Calculated properties

SrMn$_{5}$As$_{3}$ (Cmcm) / r2SCAN / cell volume V (Z = 4) 653.8 Å³ / volume per atom 18.16 Å³
Mn$_{2}$FeCo (Amm2) / r2SCAN / cell volume V 162.8 Å³ / number of formula units Z 4
Fe$_{2}$HfO$_{4}$ (Fd$\bar{3}$m) / PET-OMat-S (machine-learned potential) / cell volume V (56 atoms) 696.4 Å³
SnGeSi$_{4}$ (P3m1) / PBEsol / cell volume V (Z = 1) 136.8 Å³
CdAg$_{3}$ (Cmcm) / PET-OMAD-S (machine-learned potential) / cell volume V 277.5 Å³ / number of atoms in the cell 16
AlB$_{3}$N$_{4}$ (Imm2) / r²SCAN+D3(BJ) / cell volume V (32 atoms) 321.8 Å³
GeO2 (I41/amd) / rigid-ion Morse (force field) / cell volume V (Z = 4) 249.6 Å³
MgYNiCu (F$\bar{4}$3m) / SevenNet-l3i5 (machine-learned potential) / cell volume V 280.4 Å³ / number of formula units Z 4
VRuRhZn (F$\bar{4}$3m) / MACE-MPA-0 (machine-learned potential) / cell volume V (Z = 4) 217.9 Å³ / volume per atom 13.62 Å³
MnFe$_{3}$Pd$_{4}$ (I4/mmm) / PBE / cell volume V (Z = 2) 225.4 Å³
CoGaSb2 (Cmce) / r²SCAN+rVV10 / cell volume V 628.5 Å³ / number of atoms in the cell 32
CsCoO$_{2}$ (C2/c) / r²SCAN+U / cell volume V 578.2 Å³ / number of formula units Z 8